Computed values

Task: estimate the r²SCAN result for TlGaSiO4 (No. 159).
Answer: in-plane (ab) hole effective mass 4.5 m_0 and c-axis hole mass mh,c 1.4 m_0

Task: estimate the rVV10 result for Mo2SSe2Te (No. 160) ((0001) in-plane biaxial strain of +1.2%).
Answer: strain energy per atom 3.587 meV/atom and mean in-plane stress (negative in compression) 2.174 GPa

Q: What does r2SCAN+rVV10 give for Tl2CdSnTe4 (No. 121)?
A: The energy above hull (E_hull) is 0.0 meV/atom, the cohesive energy of the solid is 2.82 eV/atom, the density ρ is 7.31 g cm⁻³ and the E_form (SOC) is -0.345 eV/atom.

Q: What does r2SCAN+rVV10 give for Ni2InTe3 (P-3m1) (remark: metallic, and in good metals electrons carry most of the heat)?
A: The Pugh's ductility index (B/G) is 1.97, the longitudinal sound velocity vL is 3.42 km s⁻¹, the transverse sound velocity is 1.88 km s⁻¹, the Debye-averaged speed of sound is 2.09 km s⁻¹, the ΘD is 221 K and the glass limit of κ_lat is 0.50 W m-1 K-1.

Task: estimate the HSE06 result for Au2SiS3 (Cmc21).
Answer: computed lowest direct bandgap 2.533 eV

Q: What does HSE06 give for C14H16N6O2 (No. 9)?
A: The computed direct gap Eg^dir is 3.57 eV and the computed band gap with SOC is 3.57 eV.

Q: What does HSE06 give for Al3NPAs (No. 44)?
A: The computed lowest direct bandgap is 1.212 eV.

Q: What does HSE06 give for CrMoSiO6 (No. 102)?
A: The computed Eg is 2.18 eV.

Task: estimate the r²SCAN result for CuF3 (No. 167) ((10-10) in-plane biaxial strain of -2.4%).
Answer: lowest q = 0 optical phonon frequency ν_opt (minus sign if imaginary) 108.1 1/cm

Q: What does r2SCAN+rVV10 give for Sc2BrCl2 (No. 12)?
A: The Br-site Vzz is 6.56 ×10²¹ V/m², the ηQ(Br) is 0.17, the absolute value of the nuclear quadrupole coupling constant of bromine is 48.9 MHz and the highest zero-field quadrupole resonance frequency of the Br nuclei is 24.6 MHz.

Task: estimate the PBEsol result for LiNiBr4 (I-4).
Answer: largest atomic spin magnetic moment 1.508 Bohr magnetons

Task: estimate the r²SCAN result for ScPt3Zn2 (No. 123).
Answer: density of electronic states at εF 0.30 per eV per atom

Q: What does r²SCAN give for LaMgPd (P-62m)?
A: The elastic compliance sum S11 + S12 at 0 K is 16.5 1/TPa, the s13(0 K) is -9.95 1/TPa and the s33(0 K) is 23.2 1/TPa.

Q: What does r²SCAN give for the random-alloy phase of Mg0.5Ca0.5CN2 (No. 166)?
A: The average Mg–N nearest-neighbor distance is 2.24 Å and the average Ca–N nearest-neighbor distance is 2.43 Å.

Task: estimate the r²SCAN result for Ta2N (No. 141) (without spin polarization).
Answer: volume 13.2 Å3/atom

Q: What does r2SCAN+rVV10 give for MgHg2Cd2Te5 (No. 119) (temp. 300 K)?
A: The cubic anharmonicity of the forces at classical thermal amplitudes as a percentage of the harmonic term is 26, the percentage of the inverse lifetime of heat-carrying phonons due to four-phonon collisions is 40 and the Wigner coherence term as a percentage of total κL is 13.

Task: estimate the r2SCAN+rVV10 result for Rb4P2Se9 (No. 15).
Answer: distance between the nearest phosphorus and selenium atoms 2.16 Å, shortest Se–Se distance 2.35 Å and distance between the nearest rubidium and selenium atoms 3.44 Å

Q: What does r²SCAN give for Au5Al3 (No. 123)?
A: The R(450 nm) is 62 %, the R(550 nm) is 64 %, the R(633 nm) is 67 % and the R(650 nm) is 68 %.

Q: What does PBEsol give for delafossite CuAlO2 (No. 166) (uniaxial ε_[0001] = +2%, ε⊥ = 0)?
A: The electron effective mass is 0.63 m_0.

Task: estimate the r2SCAN+rVV10 result for CsHICl (No. 6).
Answer: energy above hull (E_hull) 49 meV/atom, cohesive energy of the solid 2.66 eV/atom, density ρ 3.17 g cm⁻³ and E_form (SOC) -1.179 eV/atom

Q: What does SevenNet-l3i5 (machine-learned potential) give for RbCO3 (No. 167)?
A: The lowest q = 0 optical phonon frequency ν_opt (minus sign if imaginary) is 42.26 1/cm.

Q: What does r²SCAN give for PdAgAu6 (P4/mmm)?
A: The real part of the dielectric function at 633 nm is -8.6 and the dielectric loss factor ε″ at 633 nm wavelength is 9.5.

Q: What does r2SCAN+rVV10 give for BaPtBiSb (No. 63)?
A: The volume is 29.1 Å3/atom.

Q: What does r²SCAN give for TlHg2InF8 (No. 2)?
A: The me* at 17° from a is 1.2 m_0, the me* at 18° from the (010) plane normal is 2.2 m_0 and the electron effective mass at 3° from c* is 6.3 m_0.